{"formula": "Sr2BiAlTe5", "sg": "Cmc21", "xc": "r²SCAN+rVV10", "electron effective mass [m_e]": 0.34}
{"formula": "Sc₂FeGa₄Sn₂", "sg": "No. 139", "case": "+1.5% biaxial strain parallel to (001)", "xc": "LDA", "computed band gap [eV]": 0.00}